Simulation summary

Compound & Space group & Theory & Result \\
\hline
cubic Sc$_{2}$IrZn & Fm-3m & DFT (r2SCAN) & energy above hull 6 meV/atom; cohesive energy 4.95 eV/atom; states at Fermi level 0.51 per eV per atom; unenhanced Sommerfeld coefficient 4.76 mJ/(mol K²); density 8.33 g/cm³; formation energy with spin-orbit coupling -0.779 eV/atom \\
tetragonal TaPd$_{5}$P & P4/mmm & DFT (r2SCAN) & energy above hull 68 meV/atom; cohesive energy 5.00 eV/atom; states at Fermi level 0.59 per eV per atom; unenhanced Sommerfeld coefficient 9.73 mJ/(mol K²); density 11.56 g/cm³; formation energy with spin-orbit coupling -0.452 eV/atom \\
orthorhombic Mo$_{12}$Ge$_{3}$Si & Pmmm & DFT (r2SCAN) & energy above hull 0.0 meV/atom; cohesive energy 5.44 eV/atom; states at Fermi level 0.47 per eV per atom; unenhanced Sommerfeld coefficient 17.8 mJ/(mol K²); density 9.73 g/cm³ \\
trigonal Zr$_{3}$TiSb$_{2}$P$_{2}$ & P3m1 & DFT (r2SCAN) & energy above hull 8 meV/atom; cohesive energy 5.41 eV/atom; states at Fermi level 0.28 per eV per atom; unenhanced Sommerfeld coefficient 5.28 mJ/(mol K²); density 6.36 g/cm³; formation energy with spin-orbit coupling -1.213 eV/atom \\
tetragonal Y$_{4}$Mg$_{3}$Au & P4/mmm & DFT (r2SCAN) & energy above hull 27 meV/atom; cohesive energy 3.44 eV/atom; states at Fermi level 0.73 per eV per atom; unenhanced Sommerfeld coefficient 13.68 mJ/(mol K²); density 4.93 g/cm³; formation energy with spin-orbit coupling -0.323 eV/atom \\
RbPb(CO3)2 & C2/c & DFT (r2SCAN) & energy above hull 47 meV/atom; cohesive energy 5.07 eV/atom; states at Fermi level 0.23 per eV per atom; unenhanced Sommerfeld coefficient 5.5 mJ/(mol K²); density 4.53 g/cm³; formation energy with spin-orbit coupling -1.457 eV/atom \\
cubic AgRh$_{2}$Te$_{4}$ & Fd-3m & r2SCAN+rVV10 & energy above hull 35 meV/atom; cohesive energy 3.92 eV/atom; states at Fermi level 0.41 per eV per atom; unenhanced Sommerfeld coefficient 6.79 mJ/(mol K²); density 7.74 g/cm³; formation energy with spin-orbit coupling -0.377 eV/atom \\
CsAg5F8 & C2/m & DFT (r2SCAN) & energy above hull 64 meV/atom; cohesive energy 3.04 eV/atom; states at Fermi level 0.22 per eV per atom; unenhanced Sommerfeld coefficient 7.4 mJ/(mol K²); density 5.95 g/cm³ \\
Ni14GaP & P4/mmm & DFT (r2SCAN) & energy above hull 87 meV/atom; cohesive energy 4.57 eV/atom; states at Fermi level 1.19 per eV per atom; unenhanced Sommerfeld coefficient 44.8 mJ/(mol K²); density 9.01 g/cm³ \\
tetragonal AcPtAl$_{2}$Ge & I4mm & DFT (r2SCAN) & energy above hull 0.0 meV/atom; cohesive energy 5.04 eV/atom; states at Fermi level 0.26 per eV per atom; unenhanced Sommerfeld coefficient 3.05 mJ/(mol K²); density 8.68 g/cm³; formation energy with spin-orbit coupling -0.983 eV/atom \\
rhombohedral PdPt$_{2}$Ag$_{4}$ & R-3m & DFT (r2SCAN) & energy above hull 89 meV/atom; cohesive energy 3.84 eV/atom; states at Fermi level 0.40 per eV per atom; unenhanced Sommerfeld coefficient 6.58 mJ/(mol K²); density 13.29 g/cm³; formation energy with spin-orbit coupling 0.018 eV/atom \\
Ta2MoAu & P4/mmm & DFT (r2SCAN) & energy above hull 71 meV/atom; cohesive energy 6.35 eV/atom; states at Fermi level 0.70 per eV per atom; unenhanced Sommerfeld coefficient 6.64 mJ/(mol K²); density 15.85 g/cm³; formation energy with spin-orbit coupling -0.133 eV/atom \\